First-principles data

According to DD-r2SCANH with spin-orbit coupling, CsKAs2O6 (P2_1, monoclinic) has a DD-r²SCANH Eg(min. direct) − Eg(fundamental) of 0.00 eV.
At the DD-r2SCANH with spin-orbit coupling level, ThSnF6 (P3, trigonal) shows a DD-r²SCANH Eg(min. direct) − Eg(fundamental) of 0.37 eV.
At the DD-r2SCANH with spin-orbit coupling level, Na2TlNb3O9 (P3c1, trigonal) shows a DD-r²SCANH Eg(min. direct) − Eg(fundamental) of 0.29 eV.
At the DD-r2SCANH with spin-orbit coupling level, CsHSO3 (R3m, rhombohedral) shows a DD-r²SCANH Eg(min. direct) − Eg(fundamental) of 0.07 eV.
According to DD-r2SCANH with spin-orbit coupling, Tl2MgCl2F2 (I4/mmm) has a DD-r²SCANH Eg(min. direct) − Eg(fundamental) of 0.02 eV.
At the DD-r2SCANH with spin-orbit coupling level, Ba3SrTa2O9 (P-3m1, trigonal) shows a DD-r²SCANH Eg(min. direct) − Eg(fundamental) of 0.11 eV.
According to DD-r2SCANH with spin-orbit coupling, tetragonal CsAuCl3 perovskite has a DD-r²SCANH Eg(min. direct) − Eg(fundamental) of 0.02 eV.
According to DD-r2SCANH with spin-orbit coupling, Sr3O(O2)2 (I4/mmm) has a DD-r²SCANH Eg(min. direct) − Eg(fundamental) of 0.00 eV.
According to DD-r2SCANH, K2Ti(BO3)2 (R-3m, rhombohedral) has a DD-r²SCANH Eg(min. direct) − Eg(fundamental) of 0.00 eV.